First-principles data

ordered Hf0.5Ti0.5Se2 (C2/m) by rVV10 => lowest zone-centre optic mode frequency (negative when imaginary) -94.87 1/cm
Si3Se4 (Pbam) by vdW-DF3-opt1 (remark: doubtful: it relaxed to a cell whose proportions differ from the given one's by over 8%) => lowest zone-centre optic mode frequency (negative when imaginary) 42.25 1/cm
V3NbCo4 (I4/mmm) by DFT-PBEsol => lowest zone-centre optic mode frequency (negative when imaginary) 92.37 1/cm
scandium aluminate (ScAlO3) (P21/m) by DFT-r2SCAN => lowest zone-centre optic mode frequency (negative when imaginary) 124.2 1/cm, average electronic part of the relative permittivity 3.320, polarization-averaged long-wavelength refractive index 1.822